In the lab, Mg3MnH7 (P63/mmc) shows a density of 2.3 g/cm³. r2SCAN predicts that Mg3MnH7 (P63/mmc) has a shear modulus of 54.4 GPa, a Young's modulus of 129 GPa, a Poisson ratio of 0.19, a density of 2.35 g/cm³, a hydrostatic bulk modulus of 67.8 GPa and a universal anisotropy index of 0.12.
r2SCAN predicts that CrCuAl$_{2}$ (#123) has a nearest neighbours (Cr–Al) of 2.61 Å and a nearest neighbours (Cu–Al) of 2.61 Å.
r2SCAN gives Sr$_{2}$Ca$_{2}$Be$_{3}$(SO$_{4}$)F$_{12}$ (#115) a bulk modulus of 75 GPa.
r2SCAN gives W$_{7}$Mo$_{5}$ (#65) a unscreened plasma energy of free electrons of 7.32 eV, a lowest plasmon of 10.63 eV, a sunlight absorbed by an opaque piece of 36 %, a daylight through a 10 nm film of 16 %, a width of hyperbolic range of 0.00 eV and a mean interband ε2 from 800 to 2500 nm of 21.
r²SCAN+rVV10 predicts that GeAsP (#1) has a nearest neighbours (P–P) of 2.23 Å, a nearest neighbours (As–P) of 2.33 Å and a nearest neighbours (Ge–P) of 2.35 Å.
r²SCAN with spin–orbit coupling predicts that Y$_{2}$NiRu (#225) has a spin magnetisation of 0.05 T.
r2SCAN predicts that Zr$_{2}$TiRh$_{4}$As$_{4}$ (#6) has a resistivity times mean free path along worst axis of 45.5 ×10⁻¹⁶ Ω m².
r2SCAN predicts that the (001) surface plane of Co7ZnB4 (Pmm2) has a surface energy of 1.58 J/m².
r2SCAN gives SmPS$_{4}$ (#142) (temperature: 300 K) a median free path (heat carriers) of 74 nm, a median speed (heat carriers) of 2.4 km/s and a median lifetime (heat carriers) of 26 ps.
LDA predicts that Ir substituting for Ga (site 2 of 2) in gamma-GaSe (R3m) (1 in 14) has a net spin moment of the cell of 1.998 μB and a largest spin moment on one atom of 0.829 μB.
r²SCAN+U+rVV10 gives NiSe2O5 (C2/c) a nearest neighbours (Se–O) of 1.66 Å and a nearest neighbours (Ni–O) of 1.97 Å.
r2SCAN gives BeZnSn$_{2}$As$_{4}$ (#82) (temperature: 300 K) a median free path (heat carriers) of 220 nm, a median speed (heat carriers) of 2.2 km/s and a median lifetime (heat carriers) of 79 ps.
r2SCAN gives Y$_{3}$Mg$_{3}$AuZn$_{2}$ (#189) a nearest neighbours (Mg–Au) of 2.78 Å, a nearest neighbours (Mg–Zn) of 2.89 Å and a nearest neighbours (Y–Zn) of 3.09 Å.
r²SCAN+rVV10 gives RhAuBi$_{4}$ (#15) a nearest neighbours (Rh–Bi) of 2.78 Å and a nearest neighbours (Au–Bi) of 2.94 Å.
r2SCAN gives Y$_{5}$MgRh$_{6}$ (#71) a field gradient Vzz (Mg) of 0.20 ×10²¹ V/m², a field gradient's asymmetry (Mg) of 0.13, a quadrupole coupling size (Mg) of 0.975 MHz and a highest NQR line (Mg) of 0.291 MHz.
r2SCAN predicts that NbCoRuZn (F-43m) has a bulk modulus of 201 GPa.
rigid-ion Morse (force field) predicts that ScCr2AlO6 (R3) has a lowest optical phonon at the zone centre (negative if imaginary) of 236.2 cm⁻¹.
r2SCAN predicts that the (103) surface of BaLaMgRuO6 (I-4) has a surface energy of 1.35 J/m².
r2SCAN gives SnSi$_{2}$S$_{6}$ (#15) (temperature: 300 K) a lattice thermal conductivity (a) of 2.9 W/(m K), a lattice thermal conductivity (b) of 2.5 W/(m K) and a lattice thermal conductivity (c) of 2.6 W/(m K).
OFR2 gives TiNbCN (P21/m) a volume of 10.3 Å³ per atom.
GW (G₀W₀@r²SCAN) predicts that InGaAlN$_{3}$ (#115) (Pmm2 ordered phase, 40% dissimilar pairs) (remark: doubtful: a label or description may not fit the structure that was computed) has a calculated band gap of 2.19 eV.
TM predicts that Co$_{7}$Pd (#187) ((10-10) in-plane biaxial strain of +1%) has a net magnetic moment of 1.51 μB per atom.
r2SCAN gives Mn$_{2}$VGa (#225) a bulk modulus of 103 GPa.
r2SCAN gives BaY$_{2}$Ni$_{4}$Ga$_{2}$ (#12) a field gradient Vzz (Ga) of 8.97 ×10²¹ V/m², a field gradient's asymmetry (Ga) of 0.26, a quadrupole coupling size (Ga) of 37.1 MHz and a highest NQR line (Ga) of 18.8 MHz.